DFT results

Formula; Space group; Theory; Result
GaAlAs2; P3m1; PET-OMat-S (machine-learned potential); "cell volume 94.68 Å³; number of atoms in the cell 4; volume per atom 23.67 Å³"
tetragonal Nb-Cr compound Nb7Cr; I4/mmm; r²SCAN; "cell volume 274.7 Å³; number of formula units Z 2"
Zn3AsP; I41/acd; r2SCAN+rVV10; "cell volume 3038 Å³; number of atoms in the cell 160"
Au2Pd3Sn2; C2/m; r²SCAN; "cell volume 244.9 Å³; number of atoms in the cell 14"